Computed values

Formula, Space group, Case, measured, Method, Remark, Calculated energy band gap [eV]
HgCd4Se5, R3m, -, -, hybrid DFT (HSE06), -, 0.97
NdPaC2, R-3m, -, -, hybrid DFT (HSE06), 4f levels left out, 0.10
Li3Sb, Fm-3m, +3.6% shear strain between [110] and [001], "unstrained Li3Sb (β, Fm-3m): band gap = 1.25 eV", RS-DDH, -, 1.14
C10H16O10Zn, P-1, -, -, hybrid DFT (HSE06), -, 4.18
V2Ti2SSe7, P3m1, -, -, HSE06+D3(BJ), -, 0.00
Hf5TiRh8In2, P2/m, +2.4% biaxial strain in the (100) plane, -, HISS, -, 0.00
C6H8N2, P2_1/c, at 1.5 GPa, -, DSH, -, 5.53
Mg4TaNbN6, Cm, "+2.4% biaxial strain in the (100) plane, other dimensions held", -, MS2, -, 3.05
Heusler AlCo2Nb, Fm-3m, -, -, WC, -, 0.00
CSe2, Cmce, at 0.5 GPa, -, DD-PBE0, -, 3.04
VSc2Tl3Se6, C2/m, -, -, hybrid DFT (HSE06), -, 0.39
VZnAgO4, I-4, -, -, hybrid DFT (HSE06), -, 3.77
InNi2AuSb, P3m1, -, -, DFT (PBEsol), -, 0.00
PdTi3S6, P-31c, -, -, DFT (r2SCAN), -, 0.00
C4H6CoN14, P-1, -, -, hybrid DFT (HSE06), -, 3.63
ZrPbO3, Amm2, -, -, QSGW, -, 4.38
Sr2CdBi2, Cmc21, -, -, HISS, -, 0.68
Mn2Ac3LiO9, P-3m1, -, -, hybrid DFT (HSE06), -, 3.74
Mn2LaSiN, Cmcm, +0.75% uniaxial strain along [100], -, PBEsol+DMFT, -, 0.00
Co5La, Imma, -, -, DFT (r2SCAN), -, 0.00
AgSeO3, P2_1/m, -, -, optB86b-vdW, -, 0.00
okayamalite (Ca2B2SiO7), -, -, -, hybrid DFT (HSE06), -, 7.70
InSc2N3, I4/mmm, at 20 GPa, -, hybrid DFT (HSE06), -, 1.44
In0.927La0.073P, F-43m, random alloy, -, hybrid DFT (HSE06), -, 1.45